Simulation summary

With DFT (r2SCAN), we obtain for CaTa2O6 (Aea2) a unit cell volume of 449.3 Å³ and a number of atoms in the cell of 36.

Calculations on TaNbO5 (I4mm) with SevenNet-l3i5+D3(BJ) (machine-learned potential) yield a unit cell volume (14 atoms) of 270.5 Å³.

Calculations on orthorhombic Al2CuZr (Cmcm) with PET-OMat-S (machine-learned potential) yield a cell volume of 262.1 Å³ and a number of atoms in the cell of 16.

Calculations on tetragonal As2Zn3 (P4_2/nmc) with r²SCAN+rVV10 yield a cell volume V of 800.0 Å³ and a number of atoms in the cell of 40.

Calculations on monoclinic Li3NbO4 (C2) with PBE0 yield a volume of the unit cell of 292.8 Å³ and a number of atoms in the cell of 32.

Calculations on trigonal GeS2Sc3 (P-3m1) with DFT (r2SCAN) yield a volume of the conventional unit cell (Z = 1) of 113.5 Å³.

Calculations on hexagonal GeO2 (P6_422) with rigid-ion Morse (force field) yield a volume of the unit cell (Z = 3) of 153.8 Å³ and a volume per atom of 17.09 Å³.

Calculations on orthorhombic La2Sb (Pnma) with DFT-PBEsol (remark: doubtful: it relaxed to a cell whose proportions differ from the given one's by over 8%) yield a unit cell volume (Z = 4) of 363.4 Å³.

With DFT (r2SCAN), we obtain for orthorhombic CoCuPt2 (Pmmm) a cell volume V of 53.84 Å³ and a number of formula units Z of 1.

With DFT-PBEsol, we obtain for CuAu-ordered AlGaN2 a unit cell volume of 43.66 Å³ and a number of formula units Z of 1.

Calculations on Li2TaNbO6 (Imm2) with hybrid DFT (HSE06) yield a unit cell volume of 245.8 Å³, a number of formula units Z of 2 and a volume per atom of 12.29 Å³.

Calculations on Sn3C2Ge (P3m1) with DFT-PBEsol yield a unit cell volume of 233.8 Å³ and a number of formula units Z of 2.